Calculated properties

aluminum selenide Al2Se3 (space group #59), treated as non-magnetic
functional: r2SCAN+rVV10
energy of formation: -0.97 eV/atom
experiment: Al2Se3 (phase not stated): formation enthalpy -135 kcal/mol (298 K)

Ta2S3 (space group P21/m)
functional: r²SCAN
colour CIELAB (L*): 66
colour CIELAB (a*): 1
colour CIELAB (C*): 2

NaNpO(PO4) (space group C2/c)
functional: r2SCAN+U
volume: 14.5 Å³/atom

chromium carbide Cr2C (space group #60), (010) facet, outermost layer C, subsurface 2 Cr
functional: r²SCAN
outer atoms move out from slab middle (C): -0.09 Å

CaSeBr (space group #12)
functional: r2SCAN+rVV10
energy above hull: 31 meV/atom
cohesive energy: 4.03 eV/atom
density: 4.06 g/cm³

beryllium tungsten molybdenum nitride Be3WMo2N6 (space group #185)
functional: r²SCAN
shear modulus: 189 GPa
Young's modulus: 466 GPa

barium zirconium oxide Ba2Zr7O16 (space group #148), (11-23) facet, outermost layer 2 O, subsurface 3 O
functional: r²SCAN
outer atoms move out from slab middle (O): -0.07 Å

NiGa0.5Al0.5 (space group #221), random substitutional alloy
functional: r²SCAN
mixing energy: -1.9 meV/atom
interaction parameter: -0.015 eV per shared site
density: 7.52 g/cm³
volume above Vegard's law: -0.1 %

FeCo2MgCs3O8 (space group #81)
functional: HSE06
calculated least direct gap: 2.92 eV
density: 4.14 g/cm³
energy above competing phases: 80 meV/atom

radium gadolinium iridium oxide Ra4GdIr3O12 (space group #166)
functional: r²SCAN
states at the Fermi level: 0.35 per eV per atom

bismuth tungsten oxide Bi2WO6 (space group #136), n-type carriers
functional: r2SCAN + spin-orbit coupling
Seebeck coefficient at 900 K (doping 1e+18 per cm³): -642 μV/K
Seebeck coefficient at 900 K (doping 1e+19 per cm³): -445 μV/K
Seebeck coefficient at 900 K (doping 1e+20 per cm³): -254 μV/K
Seebeck coefficient at 900 K (doping 1e+21 per cm³): -105 μV/K

scandium hafnium zirconium nitride ScHf2ZrN4 (space group #123), spin-orbit: if heavy
functional: the Boltzmann equation for a metal (on r2SCAN's electron-phonon coupling, with PBEsol's spin-orbit correction)
phonon-limited resistivity at 300 K in r2SCAN, with any correction for spin-orbit coupling: 15.79 μΩ cm
phonon-limited resistivity at 300 K along the best direction: 14.59 μΩ cm
ratio of the highest to the lowest resistivity by direction: 1.30
mean free path of electrons at 300 K in r2SCAN, with any correction for spin-orbit coupling: 6.0 nm
Drude lifetime of the electrons at 300 K in r2SCAN, with any correction for spin-orbit coupling: 5.7 fs
resistivity at 300 K of a square wire 8 nm wide in r2SCAN, with any correction for spin-orbit coupling: 23.3 μΩ cm

Tl2UGeSe4 (space group P2/m)
functional: r2SCAN+rVV10
electron density of states mass: 4.7 m_e
effective density of conduction states at 300 K: 2.6e+20 per cm³
distance to the next conduction band of its spin: 0.06 eV
hole mass: 1.6 m_e
hole density of states mass: 4.9 m_e
effective density of valence states at 300 K: 2.7e+20 per cm³

Y4PtAg (space group F-43m)
functional: r²SCAN
calculated band gap: 0.00 eV

CaSnO3 (space group Pnma), Sn vacancy
functional: r2SCAN with HSE06 band edges
unpaired electrons (charge -3): 1
unpaired electrons (charge -4): 0.00

Ag2ZnSiS2Te2 (space group C2)
functional: PET-OMat-S (machine-learned potential)
volume: 25.5 Å³/atom

Ca8AuBi5 intermetallic (space group #82)
functional: r2SCAN+rVV10
mean electron mass: 1.30 m_e

MnRuRhSn intermetallic (space group #216)
functional: r²SCAN
remark: metallic, and in good metals electrons carry most of the heat
bulk over shear modulus: 2.14
longitudinal sound speed: 5.51 km/s
transverse sound speed: 2.96 km/s
mean sound speed: 3.30 km/s
Debye temperature: 397 K
minimum lattice thermal conductivity: 1.0 W/(m K)

Zn2(HPO3)2·5H2O (space group #2)
functional: r²SCAN
mean Bader charge (Zn): 1.44 e
mean Bader charge (H): 0.43 e
mean Bader charge (P): 3.67 e
mean Bader charge (O): -1.40 e

ScZr3Pt2 (space group Pmc21)
functional: r²SCAN
states at the Fermi level: 0.48 per eV per atom

Sc3Cu2ZnN (space group Fd-3m)
functional: r²SCAN
bulk modulus: 121 GPa

BaSrMgSi2O7 (space group P21), at 300 K
functional: r²SCAN
frequency below which heat is carried (50%): 48 cm-1
frequency below which heat is carried (90%): 332 cm-1

EuKGeS4 (space group #4)
functional: r2SCAN+rVV10
resistivity times mean free path along worst axis: 405 ×10⁻¹⁶ Ω m²
spin polarisation of current: 99 %

AgCuCdSnSe4 (space group I-4), Ag vacancy, in the growth that favours it most
functional: r2SCAN+rVV10 with HSE06 band edges
formation energy with Fermi level at valence band top (charge 0): 0.69 eV
formation energy with Fermi level at valence band top (charge -1): 0.72 eV

silver copper tantalum sulfide AgCu2TaS4 (space group #111)
functional: r²SCAN
mean longitudinal polar phonon: 34 meV

RhPt4Cu5 intermetallic (space group #2)
functional: r²SCAN
states at the Fermi level: 0.62 per eV per atom

CuZn15 intermetallic (space group #187), Ga replacing Zn (site 1 of 5), substitution level 1/45
functional: r2SCAN+rVV10
remark: doubtful
density of states within about 0.4 eV of the Fermi level: 0.174 states/eV per atom

4H silicon carbide (11-20)/trigonal silica(10-10)
functional: r2SCAN+rVV10
shortest distance across: 1.65 Å

scandium vanadium cobalt carbide Sc2V4Co3C3 (space group #15)
functional: r²SCAN
plasma frequency: 1.45 eV
rms Fermi velocity: 1.45 ×10⁵ m/s
resistivity times mean free path: 37.9 ×10⁻¹⁶ Ω m²
lowest plasma frequency: 0.81 eV
highest plasma frequency: 1.72 eV
resistivity times mean free path along best axis: 29.0 ×10⁻¹⁶ Ω m²

Au2AgAl intermetallic (space group #123)
functional: PBEsol
density of states within about 0.2 eV of the Fermi level: 0.268 states/eV per atom
shear modulus (Hill average): 29.58 GPa
Young's modulus (Hill average): 82.93 GPa
elastic constant C11: 158.1 GPa
elastic constant C12: 134.6 GPa
elastic constant C13: 132.7 GPa

Sr3Ag3Ga8 intermetallic (space group #71)
functional: r²SCAN
volume: 20.9 Å³/atom

film of hafnium dihydride on 4H-SiC(0001)
functional: r²SCAN
interface energy: 1.91 J/m²